Crystal  Space group  Method  Permittivity at 633 nm (ε1)  Permittivity at 633 nm (ε2)
Y2Cu4AuGa3  P-4m2  DFT (r2SCAN)  -12  6.9
Mg2NiAuN  P4/mmm  DFT (r2SCAN)  -2.4  19
MgGa3  Pmm2  DFT (r2SCAN)  -45  23
Mg3Rh2PtIn3  P-62m  DFT (r2SCAN)  -1.4  12
CsCl-type ruthenium monosilicide  -  DFT (r2SCAN)  6.5  11
V5MnRu4  P4/mmm  DFT (r2SCAN)  7.4  32
La2Ir  Pnma  DFT (r2SCAN)  3.9  14
La2Zn5Al3  Ibam  DFT (r2SCAN)  0.34  22
Mg2Zn2Ga7  C2/m  DFT (r2SCAN)  -37  32
CrCoPt2  I4/mmm  DFT (r2SCAN)  -9.9  29
Ti6Ge2Si  P-62m  DFT (r2SCAN)  -3.7  16
Sr5Ga5Bi  P-6m2  DFT (r2SCAN)  -1.9  23
Ta2PdGa3  P6_3/mmc  DFT (r2SCAN)  6.2  19
LiAg2ZnCl6  P1  DFT (r2SCAN)  3.3  2.0
HfZrP2S2  Imm2  DFT (r2SCAN)  13  4.1
Y5Pt2As  I4/mcm  DFT (r2SCAN)  -2.1  13
SrYZn4  P6/mmm  DFT (r2SCAN)  -4.3  13
WRu2Ir  Cmcm  DFT (r2SCAN)  18  36
LaPt2O4  I41/a  DFT (r2SCAN)  2.4  1.1
Hf7As2P2  Imm2  DFT (r2SCAN)  3.1  19
LaCuAuGa2  Imm2  DFT (r2SCAN)  -8.0  16
Fe8Si  I4/mmm  DFT (r2SCAN)  -4.3  20
SrLa2Si2  P4/mbm  DFT (r2SCAN)  1.7  19
Y2NiRu  Amm2  DFT (r2SCAN)  0.81  23
ZrAgGaAl  Pmmm  DFT (r2SCAN)  5.9  17
ScPt2Zn3  P6/mmm  DFT (r2SCAN)  -5.8  7.7
NbRhIrZn  I-4m2  DFT (r2SCAN)  13  28
SrPdAu  Imma  DFT (r2SCAN)  -6.0  19
La2GaAl  P4/mmm  DFT (r2SCAN)  -3.7  21
MoMnRh2  I4/mmm  DFT (r2SCAN)  6.4  42
Tl3Pb4  I4/mmm  DFT (r2SCAN)  -15  28
NbNiSn  F-43m  DFT (r2SCAN)  36  13